Calculated properties

According to r²SCAN+U, Ba2NdMoO6 (space group P-1, triclinic) has an elastic constant (C45) of 9.6 GPa, an elastic constant (C46) of 2.3 GPa and an elastic constant (C56) of -2.1 GPa.
According to r2SCAN meta-GGA, BiScV2O8 (space group P-3m1, trigonal) (remark: has imaginary modes) has an electronic permittivity of 4.35, a refractive index of 2.09, a birefringence of 0.156, a reflectance below the gap of 0.124, an electronic polarisability of 22.2 Å³ per formula unit and a highest polar longitudinal frequency of 1001 cm-1.
At the r2SCAN meta-GGA level, Ta2PtTi3 (space group R-3m, rhombohedral) shows a density of 11.53 g/cm³, a mean distance to the nearest neighbour of 2.731 Å, a lattice constant a of 5.284 Å, a lattice constant c of 12.52 Å and a mean distance from the Ti site to its 6 nearest neighbours of 2.623 Å.
According to r²SCAN+rVV10, amorphous zinc zirconium tungsten gallium oxide (Zr/(Zn+Zr+W+Ga) = 0.27, W/(Zn+Zr+W+Ga) = 0.1, Ga/(Zn+Zr+W+Ga) = 0.06) (remark: a learned potential made the glass) has a density of 5.781 g/cm³, a Young's modulus of 101.140 GPa, a mean coordination of the cations of 5.062, a mean bond length of 2.021 Å and a formation energy of -2.367 eV/atom.